DFT results

Formula, Symmetry, Case, Theory, Remark, Result
(Bi₀.₉Sb₀.₁)₂Te₃, #166, random-alloy phase, HSE06, -, theoretical band-gap bowing 0.33 eV
ZnAl2Se4, I-42m, +2% biaxial strain in the (110) plane, PET-MAD-S 1.6+D3(BJ) (machine-learned potential), without LO-TO splitting, highest-frequency Γ mode without LO–TO splitting 409 cm^-1